crystal, space group, method, result
Y4S3, No. 166, r2SCAN+rVV10, E_hull 19 meV atom⁻¹; cohesive energy per atom 5.77 eV/atom; electronic DOS g(EF) 0.36 per eV per atom; bare linear specific-heat coefficient γb 6.02 mJ/(mol K²); crystallographic density Dx 4.65 g cm⁻³
LaMn7O12, C2/m, r2SCAN+U, E_hull 7 meV atom⁻¹; electronic DOS g(EF) 0.14 per eV per atom; bare linear specific-heat coefficient γb 6.4 mJ/(mol K²); crystallographic density Dx 5.65 g cm⁻³
Rb3TlMn2Cl9, No. 164, r2SCAN+U+rVV10, E_hull 42 meV atom⁻¹; electronic DOS g(EF) 0.11 per eV per atom; bare linear specific-heat coefficient γb 3.9 mJ/(mol K²); crystallographic density Dx 3.56 g cm⁻³; spin-orbit-corrected formation energy per atom -1.748 eV/atom
CsPtF6, No. 166, DFT-r2SCAN, E_hull 7 meV atom⁻¹; cohesive energy per atom 3.40 eV/atom; electronic DOS g(EF) 0.32 per eV per atom; bare linear specific-heat coefficient γb 6.00 mJ/(mol K²); crystallographic density Dx 4.93 g cm⁻³; spin-orbit-corrected formation energy per atom -1.985 eV/atom
HfTe4, No. 124, r2SCAN+rVV10, E_hull 20 meV atom⁻¹; cohesive energy per atom 3.92 eV/atom; electronic DOS g(EF) 0.20 per eV per atom; bare linear specific-heat coefficient γb 2.30 mJ/(mol K²); crystallographic density Dx 7.31 g cm⁻³; spin-orbit-corrected formation energy per atom -0.575 eV/atom
Ca2Ag2Sn, No. 15, DFT-r2SCAN, E_hull 7 meV atom⁻¹; cohesive energy per atom 3.12 eV/atom; electronic DOS g(EF) 0.24 per eV per atom; bare linear specific-heat coefficient γb 2.80 mJ/(mol K²); crystallographic density Dx 5.57 g cm⁻³; spin-orbit-corrected formation energy per atom -0.487 eV/atom
V4AuGa, No. 65, DFT-r2SCAN, E_hull 116 meV atom⁻¹; cohesive energy per atom 4.28 eV/atom; electronic DOS g(EF) 0.92 per eV per atom; bare linear specific-heat coefficient γb 12.96 mJ/(mol K²); crystallographic density Dx 8.94 g cm⁻³; spin-orbit-corrected formation energy per atom -0.137 eV/atom
TiIr3Ga2, No. 65, DFT-r2SCAN, E_hull 89 meV atom⁻¹; cohesive energy per atom 5.94 eV/atom; electronic DOS g(EF) 0.35 per eV per atom; bare linear specific-heat coefficient γb 4.98 mJ/(mol K²); crystallographic density Dx 14.83 g cm⁻³; spin-orbit-corrected formation energy per atom -0.626 eV/atom